{"compound": "AlNbRu2", "space_group": "Fm-3m, no. 225", "system": "at a pressure of 12 GPa", "method": "GGA-PBEsol", "near-Fermi-level density of states (DOS, window half-width ≈ 0.2 eV) [states/eV per atom]": 0.092, "Voigt–Reuss–Hill shear modulus [GPa]": 142.1, "E_VRH [GPa]": 368.6, "C11 [GPa]": 501.6, "C12 [GPa]": 202.5, "C44 [GPa]": 137.4}